Calculated properties

Task: estimate the r²SCAN+U+rVV10 result for Br₉Cs₃Mo₂ in P6₃/mmc.
Answer: paramagnetic Curie temperature θ_p -201 K

Task: estimate the r²SCAN+U+rVV10 result for Br₃ClW in P1̄.
Answer: paramagnetic Curie temperature θ_p -24 K